DFT results

rVV10 predicts that C26H16O2 [P2_1/c] (+1% biaxial strain in the (010) plane) has a calculated band gap of 1.77 eV.
r²SCAN predicts that Rb3NpO4(OH)2·H2O [P2_1/c] has a modulus of rigidity (G) of 10.7 GPa, a Young's modulus of 28.6 GPa, a Poisson ratio of 0.33, a mass density of 4.61 g/cm3, a bulk modulus of 27.9 GPa and a universal anisotropy index A^U of 0.21.
r²SCAN + spin-orbit coupling gives Co6Zn2CN [P4/mmm] a magnetic hardness parameter κ of 0.28 and a spin magnetization of 0.73 T.
r²SCAN gives Zr6SnBi2 [P-62m] an imaginary part of the dielectric constant due to interband transitions at 0.5 eV of 38, an imaginary part of the dielectric constant due to interband transitions at 0.75 eV of 40, an imaginary part of the dielectric constant due to interband transitions at 1 eV of 34, an imaginary part of the dielectric constant due to interband transitions at 1.25 eV of 36, an imaginary part of the dielectric constant due to interband transitions at 1.5 eV of 37 and an imaginary part of the dielectric constant due to interband transitions at 2 eV of 17.
r²SCAN gives AgCuGa2Se4 [I-4] a Se c-axis RMS displacement at 298 K of 0.109 angstrom and a root-mean-square displacement of selenium perpendicular to the c axis at 298 K of 0.104 angstrom.
r²SCAN predicts that Y4RuZn3 [P4/mmm] has a density of states at the Fermi level of 0.73 per eV per atom.
r²SCAN+rVV10 and r²SCAN gives CsTbCdTe3 [Cmcm] a Fröhlich polaron constant α of conduction electrons of 1.79, an electron polaron binding energy of 29 meV, a polaronic electron mass of 0.77 mₑ, an α_h of 1.67, a hole polaron binding energy of 27 meV and a polaron-renormalised hole mass of 0.62 mₑ.
r²SCAN predicts that Gd3YO6 [R-3] has a highest phonon frequency ω_max of 625 1/cm, a first moment of the normalized phonon density of states of 295 1/cm, a Debye temperature from the mean phonon frequency of 565 K, a largest phonon band gap of 15 1/cm, a zero-point vibrational energy of 54.8 meV per atom and a c_V(298 K) of 0.314 J/(g K).